Al7As6Sb (R3m)
functional: r2SCAN
min. optical phonon freq. at Γ (imag. as negative): 39.09 cm-1
Tr(κL)/3 at room temperature: 49.63 W/(m·K)
κL perpendicular to c at room temperature: 58.87 W/(m·K)
lattice thermal conductivity in the c direction at room temperature: 31.15 W/(m·K)
Tr(κL)/3 at room temperature with zero isotopic mass variance: 49.98 W/(m·K)

TlTeS (P1), +0.75% biaxial strain in the (001) plane
functional: PBEsol
min. optical phonon freq. at Γ (imag. as negative): 31.85 cm-1

HgMg3Se2Te2 (P3m1), on the lattice of Cd3HgSe2Te2
functional: r2SCAN
min. optical phonon freq. at Γ (imag. as negative): 25.62 cm-1

CrZr2N (R-3m)
functional: SevenNet-0 (machine-learned potential)
min. optical phonon freq. at Γ (imag. as negative): 80.37 cm-1

NaKRbP (F-43m)
functional: LDA
min. optical phonon freq. at Γ (imag. as negative): 96.70 cm-1

OsNbP (F-43m)
functional: HSE12
min. optical phonon freq. at Γ (imag. as negative): 246.9 cm-1

Ga3NiY3Si2 (P-62m)
functional: HSE06
min. optical phonon freq. at Γ (imag. as negative): 112.5 cm-1

Zn4HgTe5 (I-4m2)
functional: PBEsol
min. optical phonon freq. at Γ (imag. as negative): 24.77 cm-1

Ca4S3Se (P4/mmm), at 0.5 GPa
functional: PBEsol
min. optical phonon freq. at Γ (imag. as negative): 73.32 cm-1
average high-frequency dielectric constant: 5.395
orientationally averaged refractive index in the long-wavelength limit: 2.323
optical birefringence (extraordinary minus ordinary): -0.004

AuAg3TeSe (R3), +1.6% biaxial strain in the (0001) plane
functional: r2SCAN
min. optical phonon freq. at Γ (imag. as negative): 41.41 cm-1

Ta2O5 (Cmmm), at 6 GPa
functional: PBEsol
min. optical phonon freq. at Γ (imag. as negative): -46.75 cm-1

GaAuZr2 (P4/mmm)
functional: PET-OMat-S (machine-learned potential)
min. optical phonon freq. at Γ (imag. as negative): 85.26 cm-1

Pt2ScMgSr (I-4m2), on the lattice of SrMgTiPt2
functional: PET-OMat-S (machine-learned potential)
min. optical phonon freq. at Γ (imag. as negative): 91.15 cm-1

Zn3WN4 (I-42m)
functional: PBEsol
min. optical phonon freq. at Γ (imag. as negative): 140.6 cm-1
average high-frequency dielectric constant: 7.157
orientationally averaged refractive index in the long-wavelength limit: 2.675
optical birefringence (extraordinary minus ordinary): 0.021

CaLi2As2 (P-3m1)
functional: PBEsol
min. optical phonon freq. at Γ (imag. as negative): 101.2 cm-1

CdMgO2 (R3m)
functional: r2SCAN
min. optical phonon freq. at Γ (imag. as negative): 88.35 cm-1
Tr(κL)/3 at room temperature: 24.42 W/(m·K)
κL perpendicular to c at room temperature: 29.00 W/(m·K)
Tr(κL)/3 at room temperature with zero isotopic mass variance: 26.07 W/(m·K)

BeSrSbH (P3m1), -3% uniaxial strain along [0001]
functional: HSE06
min. optical phonon freq. at Γ (imag. as negative): 128.6 cm-1

Rb2PoCl6 (I4/m)
functional: LDA
min. optical phonon freq. at Γ (imag. as negative): 41.18 cm-1

B2 AlPd, +1.2% biaxial strain in the (001) plane
functional: HSE06
remark: doubtful: the k-mesh, or the interpolation on it, may be too coarse
min. optical phonon freq. at Γ (imag. as negative): 220.4 cm-1

Ba2AlO4 (I4/mmm)
functional: PBEsol
min. optical phonon freq. at Γ (imag. as negative): 96.48 cm-1

L10 PtV, +2% biaxial strain in the (001) plane
functional: PBEsol
min. optical phonon freq. at Γ (imag. as negative): 169.1 cm-1

MoSnTe4 (Pmmn)
functional: rVV10
min. optical phonon freq. at Γ (imag. as negative): 23.53 cm-1

Zn2PdCa2 (Immm)
functional: PET-OMat-S (machine-learned potential)
min. optical phonon freq. at Γ (imag. as negative): 61.77 cm-1

Co2NiGe2 (R3m), at 8 GPa
functional: r2SCAN
min. optical phonon freq. at Γ (imag. as negative): 144.9 cm-1

InAgZn2Te4 (I-42m)
functional: r2SCAN
min. optical phonon freq. at Γ (imag. as negative): 42.47 cm-1
Tr(κL)/3 at room temperature: 4.029 W/(m·K)
κL perpendicular to c at room temperature: 4.136 W/(m·K)
lattice thermal conductivity in the c direction at room temperature: 3.814 W/(m·K)
Tr(κL)/3 at room temperature with zero isotopic mass variance: 4.066 W/(m·K)

PbClI (P3m1), on the lattice of CaClI
functional: LDA
min. optical phonon freq. at Γ (imag. as negative): 88.33 cm-1

Co4Ni5 (I4/mmm)
functional: MACE-MPA-0 (machine-learned potential)
min. optical phonon freq. at Γ (imag. as negative): 167.9 cm-1

YGdAl4 (F-43m)
functional: SOGGA
min. optical phonon freq. at Γ (imag. as negative): 136.8 cm-1

GaZnTiLi (Pmmm)
functional: PET-MAD-S 1.6 (machine-learned potential)
min. optical phonon freq. at Γ (imag. as negative): 18.12 cm-1

Ca2Al2Se5 (Ima2)
functional: MACE-MPA-0 (machine-learned potential)
min. optical phonon freq. at Γ (imag. as negative): 21.64 cm-1

NaCl-type GaN, +2% uniaxial strain along [001]
functional: r2SCAN
min. optical phonon freq. at Γ (imag. as negative): 142.1 cm-1
κL perpendicular to c at room temperature: 10.02 W/(m·K)
experimental value: GaN (P63mc): thermal conductivity = 2 W/(cm K) (single crystal, 1e+18 carriers per cm³, in the basal plane, 298 K, n-type, laser flash)

IrNiCu (I4mm), at 5 GPa
functional: PET-OMat-S (machine-learned potential)
min. optical phonon freq. at Γ (imag. as negative): 141.9 cm-1